Within PET-MAD-S 1.6 (machine-learned potential), Pb2CdS2Se (C2) is found to have a cell volume (24 atoms) of 609.2 Å³.

Within r2SCAN meta-GGA, Hf5AlSn2 (I4/mcm) is found to have a conventional cell volume (32 atoms) of 671.7 Å³.

Within GGA-PBEsol, BaSrMgP2 (Cm) is found to have a unit cell volume of 557.6 Å³, a number of atoms in the cell of 20 and a volume per atom of 27.88 Å³.

Within r2SCAN meta-GGA, aluminum titanate (Al2TiO5) (Pbam) is found to have a conventional cell volume of 183.4 Å³ and a number of atoms in the cell of 16.

Within r²SCAN+U, CuFe3O5 (P-62m) is found to have a cell volume of 170.9 Å³, a number of formula units Z of 1 and a volume per atom of 18.99 Å³.

Within r²SCAN+rVV10, Ca3PdSb2 (Pnma) is found to have a conventional cell volume (24 atoms) of 658.1 Å³.

MgLa2CoCd (P4/mmm) was studied in r2SCAN meta-GGA, where its unit cell volume equals 136.6 Å³ and its number of formula units Z equals 1.

Within HSE06 hybrid DFT, In2SSe2 (Cm) is found to have a unit cell volume of 294.7 Å³ and a number of formula units Z of 2.

TiGeO4 (P21212) was studied in r²SCAN+rVV10, where its unit cell volume equals 115.3 Å³ and its number of atoms in the cell equals 12.

Mg4Hg3S6Se (R3m) was studied in r2SCAN meta-GGA, where its unit cell volume (hexagonal axes) equals 1032 Å³ and its number of formula units Z equals 3.

Hf5MnFe4 (P4/mmm) was studied in r2SCAN meta-GGA, where its conventional cell volume equals 157.9 Å³, its number of formula units Z equals 1 and its volume per atom equals 15.79 Å³.

Within r²SCAN+U, Mg2MnO4 (Cmmm) is found to have a unit cell volume of 144.1 Å³ and a number of formula units Z of 2.